At the r2SCAN level, ordered Mg0.5Hg0.5GeTe2 (space group #10) shows a cell volume (8 atoms) of 217.1 Å³ and a volume per atom of 27.13 Å³.
According to r2SCAN, Ca4GeN4 (space group #14) has a volume of the unit cell of 553.8 Å³ and a number of atoms in the cell of 36.
According to PBEsol, Ge3As4 (space group #227) has a unit cell volume (56 atoms) of 1233 Å³.
According to r2SCAN, the lanthanum nickel aluminum iodide La8Ni4Al4I3 (space group #187) has a conventional cell volume of 582.9 Å³ and a number of atoms in the cell of 19.
At the SevenNet-l3i5 (machine-learned potential) level, Sr4YSc7O16 (space group Pm) shows a unit cell volume (28 atoms) of 366.8 Å³ and a volume per atom of 13.10 Å³.
According to PET-OMat-S (machine-learned potential), Hf2MoIn (space group P4/mmm) has a cell volume (4 atoms) of 81.16 Å³.
According to r2SCAN+rVV10, bismuth selenoiodide (space group #62) has a conventional cell volume (12 atoms) of 395.6 Å³.
According to PBEsol, Z phase (TaCrN) has a unit cell volume of 65.18 Å³ and a number of formula units Z of 2.
At the vdW-DF level, ordered AlP0.5As0.5 (space group #166) shows a volume of the conventional unit cell (hexagonal axes, 12 atoms) of 223.2 Å³.
According to r2SCAN, silver aluminum telluride (space group #156) has a unit cell volume (4 atoms) of 108.0 Å³.
According to LDA, K4Nb9O16 (space group Fmm2) has a volume of the unit cell of 1517 Å³ and a number of atoms in the cell of 116.
According to PBEsol, cadmium metastannate (space group #12) has a unit cell volume (20 atoms) of 272.3 Å³.
At the r2SCAN level, K3LiPb2Sn2 (space group Cmcm) shows a unit cell volume of 1145 Å³ and a number of formula units Z of 4.
At the LDA level, Hf3ZrS8 (space group R-3m) shows a unit-cell volume (hexagonal axes) of 773.9 Å³, a number of atoms in the cell of 36 and a volume per atom of 21.50 Å³.
According to r2SCAN, the calcium aluminum boride CaAlB4 (space group #191) has a volume of the unit cell (6 atoms) of 60.12 Å³.
According to SevenNet-0 (machine-learned potential), the Ta-Co compound TaCo2 (space group #227) has a unit-cell volume (24 atoms) of 305.1 Å³ and a volume per atom of 12.71 Å³.